Simulation summary

According to r²SCAN+U, CrO (Cccm) (at 600 K) has a median free path (heat carriers) of 38 nm, a median speed (heat carriers) of 3.9 km/s and a median lifetime (heat carriers) of 9.2 ps.

According to r²SCAN, Sr4CaF10 (#87) (T/K = 300) has a median free path (heat carriers) of 26 nm, a median speed (heat carriers) of 2.8 km/s and a median lifetime (heat carriers) of 8.1 ps.

At the r²SCAN+rVV10 level, Fe2TaTe3 (P21/m) (at 600 K) shows a median free path (heat carriers) of 23 nm, a median speed (heat carriers) of 1.6 km/s and a median lifetime (heat carriers) of 12 ps.

At the r²SCAN level, CaZrGeO5 (#2) (T/K = 300) shows a median free path (heat carriers) of 5.8 nm, a median speed (heat carriers) of 3.3 km/s and a median lifetime (heat carriers) of 2.3 ps.

At the r²SCAN+U level, Cr(BF4)2 (#15) (T/K = 300) shows a median free path (heat carriers) of 3.7 nm, a median speed (heat carriers) of 1.9 km/s and a median lifetime (heat carriers) of 1.8 ps.

At the r²SCAN+U level, denningite-type CuMnTe4O10 (T/K = 300) shows a median free path (heat carriers) of 24 nm, a median speed (heat carriers) of 2.1 km/s and a median lifetime (heat carriers) of 8.0 ps.

According to r²SCAN+rVV10, RbErZnTe3 (#63) (T/K = 300) has a median free path (heat carriers) of 17 nm, a median speed (heat carriers) of 1.4 km/s and a median lifetime (heat carriers) of 11 ps.

According to r²SCAN, K3Tb(PO4)2 (#11) (T/K = 300) has a median free path (heat carriers) of 9.7 nm, a median speed (heat carriers) of 2.6 km/s and a median lifetime (heat carriers) of 3.5 ps.

According to r²SCAN, LuZnPO (#166) (T/K = 600) has a median free path (heat carriers) of 20 nm, a median speed (heat carriers) of 2.4 km/s and a median lifetime (heat carriers) of 8.2 ps.

At the r²SCAN+rVV10 level, yttrium sesquitelluride (#70) (T/K = 600) shows a median free path (heat carriers) of 35 nm, a median speed (heat carriers) of 1.7 km/s and a median lifetime (heat carriers) of 16 ps.

At the r²SCAN+rVV10 level, Ca5Al2Sb6 (#55) (T/K = 300) shows a median free path (heat carriers) of 24 nm, a median speed (heat carriers) of 2.1 km/s and a median lifetime (heat carriers) of 11 ps.

According to r²SCAN, B6C (#166) (T/K = 300) has a median free path (heat carriers) of 280 nm, a median speed (heat carriers) of 8.5 km/s and a median lifetime (heat carriers) of 29 ps.

According to r²SCAN+rVV10, Sc2Te5O13 (P-1) (at 300 K) has a median free path (heat carriers) of 32 nm, a median speed (heat carriers) of 2.4 km/s and a median lifetime (heat carriers) of 11 ps.

At the r²SCAN+rVV10 level, Ba2HfSe2S2 (I4/mmm) (at 300 K) shows a median free path (heat carriers) of 13 nm, a median speed (heat carriers) of 2.2 km/s and a median lifetime (heat carriers) of 7.7 ps.

At the r²SCAN+rVV10 level, CdAlSbTe (#160) (T/K = 600) shows a median free path (heat carriers) of 21 nm, a median speed (heat carriers) of 1.9 km/s and a median lifetime (heat carriers) of 11 ps.

At the r²SCAN+rVV10 level, AgInSnTe4 (#82) (T/K = 600) shows a median free path (heat carriers) of 22 nm, a median speed (heat carriers) of 1.4 km/s and a median lifetime (heat carriers) of 14 ps.